Computed values

Crystal  Symmetry  Case  Method  Result
In5 Mg2 Rh3  No. 15  -  r2SCAN meta-GGA  energy above hull 90 meV/atom; cohesive energy 3.55 eV/atom; states at Fermi level 0.28 per eV per atom; unenhanced Sommerfeld coefficient 6.7 mJ/(mol K²); density 7.86 g/cm³
YPtSb  F-43m  -  DFT (PBEsol)  mean linear thermal expansion coefficient at 300 K 9.464 10⁻⁶/K; mean Grüneisen parameter at 300 K 1.827; heat capacity at constant pressure at 300 K 73.20 J/(mol K); entropy at 298.15 K 115.17 J/(mol K)
Al6 Pt1 Th1  No. 123  element: Al  PBEsol, harmonic  ratio of the lowest phonon gap's upper edge to its lower (1 if there is no gap) by PBEsol 1.24; zero-point energy by PBEsol 41.5 meV per atom; vibrational entropy at 298 K by PBEsol 231.2 J/(mol K); mean frequency of Al's vibrations by PBEsol 268 cm⁻¹; mean force constant of Al by PBEsol 126 N/m; root-mean-square displacement of Al along one axis at 0 K by PBEsol 0.0526 Å
Pd7 Sc3 Si4  No. 12  -  r2SCAN meta-GGA  energy above hull 17 meV/atom; cohesive energy 5.15 eV/atom; states at Fermi level 0.47 per eV per atom; unenhanced Sommerfeld coefficient 15.5 mJ/(mol K²); density 7.44 g/cm³
Co2 Sc3 Ti1  No. 63  -  r2SCAN meta-GGA  energy above hull 117 meV/atom; cohesive energy 4.50 eV/atom; states at Fermi level 0.66 per eV per atom; unenhanced Sommerfeld coefficient 9.30 mJ/(mol K²); density 4.71 g/cm³
Ir2 Rh1 Ti3  No. 65  -  r2SCAN meta-GGA  energy above hull 26 meV/atom; cohesive energy 6.51 eV/atom; states at Fermi level 0.99 per eV per atom; unenhanced Sommerfeld coefficient 13.98 mJ/(mol K²); density 11.79 g/cm³; formation energy with spin-orbit coupling -0.885 eV/atom
Ba1 F8 Fe1 Sn2  No. 2  -  r²SCAN+U  isochoric heat capacity (50 K) 84 J/(mol K); isochoric heat capacity (100 K) 170 J/(mol K); isochoric heat capacity (200 K) 246 J/(mol K); isochoric heat capacity (298 K) 271 J/(mol K); isochoric heat capacity (600 K) 292 J/(mol K); isochoric heat capacity (1000 K) 296 J/(mol K)
Ti4TaC5  I4/m  -  r2SCAN meta-GGA  energy above hull 0.0 meV/atom; cohesive energy 7.45 eV/atom; states at Fermi level 0.20 per eV per atom; unenhanced Sommerfeld coefficient 4.7 mJ/(mol K²); density 6.94 g/cm³; formation energy with spin-orbit coupling -0.973 eV/atom
Al1 Cu1 Mg14 O16  No. 123  -  r2SCAN meta-GGA  vibrational entropy (50 K) 10 J/(mol K); vibrational entropy (100 K) 64 J/(mol K); vibrational entropy (200 K) 266 J/(mol K); vibrational entropy (298 K) 474 J/(mol K); vibrational entropy (600 K) 947 J/(mol K); vibrational entropy (1000 K) 1334 J/(mol K)
Pd2 Rh1 Sc5  No. 55  -  r2SCAN meta-GGA  energy above hull 38 meV/atom; cohesive energy 4.95 eV/atom; states at Fermi level 0.65 per eV per atom; unenhanced Sommerfeld coefficient 12.32 mJ/(mol K²); density 5.79 g/cm³
Ca3 Cu8 Pd1  No. 160  -  r2SCAN meta-GGA  energy above hull 89 meV/atom; cohesive energy 3.59 eV/atom; states at Fermi level 0.40 per eV per atom; unenhanced Sommerfeld coefficient 11.3 mJ/(mol K²); density 6.48 g/cm³
Al2 Cu1 W1  No. 123  -  DFT (PBEsol)  lowest optical phonon at the zone centre (negative if imaginary) 148.6 cm⁻¹; mean linear thermal expansion coefficient at 300 K 9.492 10⁻⁶/K; mean Grüneisen parameter at 300 K 1.769; heat capacity at constant pressure at 300 K 92.96 J/(mol K); entropy at 298.15 K 118.32 J/(mol K)
Co1 La2 Ni1 Ru2  No. 12  on the lattice of La2IrRu2Ni  PBEsol+DMFT  electronic heat capacity coefficient γ 25.338 mJ/(mol K²)
Au1 Ca2 In4 Ni1  No. 38  -  PBEsol+DMFT  electronic heat capacity coefficient γ 7.624 mJ/(mol K²)
Ba4 Pt1 Si3  No. 25  -  r2SCAN meta-GGA  energy above hull 91 meV/atom; cohesive energy 4.10 eV/atom; states at Fermi level 0.48 per eV per atom; unenhanced Sommerfeld coefficient 9.12 mJ/(mol K²); density 5.43 g/cm³; formation energy with spin-orbit coupling -0.610 eV/atom
Nb4 Te8 Ti1  No. 194  -  r²SCAN+rVV10  energy above hull 0.0 meV/atom; cohesive energy 4.64 eV/atom; states at Fermi level 0.35 per eV per atom; unenhanced Sommerfeld coefficient 10.8 mJ/(mol K²); density 7.18 g/cm³; formation energy with spin-orbit coupling -0.626 eV/atom